First-principles data

Within r²SCAN, Ca(SCN)2 in C2/c, no. 15 is found to have a highest LO frequency of the IR-active modes of 2126 1/cm.
Within r2SCAN+SOC, Nb3C2 (0001) in R-3c, no. 167 (slab thickness = 15.0 Å) is found to have a density of states within about 0.2 eV of the Fermi energy of 0.455 states/eV per atom.
Within PET-OMat-S (machine-learned potential), PbSn in R-3m, no. 166 (under uniaxial strain of -3% in the [1-100] direction, other dimensions fixed) is found to have a lowest zone-centre optic mode frequency (negative when imaginary) of 11.85 1/cm.
ScAuSi in P63mc, no. 186 was studied in r²SCAN, where its reflectivity (450 nm) equals 55 %, its reflectivity (550 nm) equals 54 %, its reflectivity (633 nm) equals 52 % and its reflectivity (650 nm) equals 52 %.
Within r²SCAN, GdFe2Si2 in I4/mmm is found to have a magnetization of 1.79 T and a spin polarization of the density of states at the Fermi level of 22 %.
Within GGA-PBEsol, Sr2SnBr8 in C2/m, no. 12 is found to have a strong-absorption onset (α = 10 μm⁻¹) of 2.665 eV, a R(589 nm) of 15.02 %, a real refractive index (589 nm) of 2.189, a k at 589 nm of 0.366, a real refractive index (193 nm) of 2.167 and a k at 193 nm of 1.268.
F-43m SiC(110) on F-43m GaN(110) was studied in r2SCAN+rVV10, where its work of separation (WoS) equals 5.52 J m-2, its shortest distance across the interface equals 1.79 Å and its potential step due to the interface dipole equals 0.935 eV.
Within HSE, Pb(OH)Cl in Pnma, no. 62 is found to have a theoretical smallest direct band-gap energy Eg,dir of 4.51 eV.
A substitutionally disordered alloy of Ge0.364Cd0.636Se in P63mc, no. 186 was studied in r2SCAN+rVV10 (remark: The cell didn't keep the structure that is given, since its atoms moved up to 2.4 Å from their sites, so its values are those of a distorted form), where its ΔEf equals -0.44 eV per atom.
Mg2Ge2As3P in C2, no. 5 was studied in LDA, where its cell volume per atom equals 23.3 Å^3/atom.
Ti2CAs in P63/mmc, no. 194 was studied in r²SCAN, where its unscreened Drude plasma energy equals 4.11 eV, its smallest principal value of unscreened ħω_p equals 3.78 eV, its lowest plasmon frequency equals 20.04 eV, its solar absorptance of an opaque sample equals 48 %, its visible light transmittance of a 10 nm film equals 29 % and its width of the hyperbolic region equals 0.00 eV.
Within r²SCAN, ZrSiSe (001) in P4/nmm, no. 129 (Se-terminated, with Zr beneath) is found to have a Δz of surface Se (positive away from the slab center) of 0.06 Å.
Within HSE06+SOC, HfCuGe in I4/mmm, no. 139 is found to have an intrinsic σ/τ at 300 K of 420 ×10¹⁸ per Ω m s, an intrinsic σ/τ at 600 K of 420 ×10¹⁸ per Ω m s and an intrinsic σ/τ at 900 K of 420 ×10¹⁸ per Ω m s.
NbW4Mo in P3m1 was studied in r²SCAN, where its ρ(300 K) equals 4.5 μΩ-cm.
C8H16LiNO in P-1, no. 2 was studied in HSE, where its theoretical smallest direct band-gap energy Eg,dir equals 3.93 eV and its theoretical E_gap with SO coupling equals 3.89 eV.
Within r²SCAN, CsH3 in Cmcm, no. 63 is found to have an energy above the convex hull of 19 meV per atom, an atomisation energy per atom of 2.03 eV per atom and a mass density of 2.73 g/cm^3.